compound  symmetry  measured  method  result
NiAs-type cobalt monoantimonide  -  density 8.8 g/cm³  r2SCAN meta-GGA  shear modulus 75.5 GPa; Young's modulus of elasticity 185 GPa; Poisson coefficient 0.23; ρ_calc 8.96 g/cc; K 113 GPa; elastic anisotropy (universal index) 0.21
ordered In₀.₇₅Al₀.₂₅P₀.₇₅As₀.₂₅  R3m, #160  -  HSE06 hybrid DFT  E_f -0.41 eV atom⁻¹